| crystal | space group | method | result |
|---|---|---|---|
| Dy3CoO6 | No. 36 | r2SCAN | unit-cell volume 526.4 Å³; number of formula units Z 4; volume per atom 13.16 Å³ |
| NdTiGe | P4/nmm | PBEsol | unit-cell volume (Z = 2) 129.9 Å³ |
| ordered Cd0.25Zn0.75O | No. 31 | r2SCAN+rVV10 | unit-cell volume 202.6 Å³; number of atoms in the cell 16 |
| Ca2ZrTiO6 | No. 123 | SevenNet-l3i5 (machine-learned potential) | unit-cell volume 131.8 Å³; number of formula units Z 1 |
| NaSc2I6 | No. 163 | r2SCAN+rVV10 | unit-cell volume 659.7 Å³; number of formula units Z 2 |
| RuCoPtNi | Pmmm | SevenNet-0 (machine-learned potential) | unit-cell volume 51.30 Å³; number of formula units Z 1 |
| C18H32N4O4 | No. 2 | r2SCAN+rVV10 | unit-cell volume (58 atoms) 485.5 Å³ |
| UTi2O6 | No. 12 | PBE | unit-cell volume (Z = 2) 227.2 Å³ |
| gamma-lithium nitride | - | r2SCAN | unit-cell volume 122.2 Å³; number of atoms in the cell 16; volume per atom 7.640 Å³ |
| Fe4Ni | R-3m | SevenNet-0 (machine-learned potential) | unit-cell volume (hexagonal axes, 15 atoms) 165.8 Å³ |
| Cs3Cu4Se4 | No. 10 | PBE | unit-cell volume 329.3 Å³; number of atoms in the cell 11; volume per atom 29.94 Å³ |
| CdSnZn2Te4 | No. 82 | r2SCAN | unit-cell volume 544.9 Å³; number of atoms in the cell 16; volume per atom 34.06 Å³ |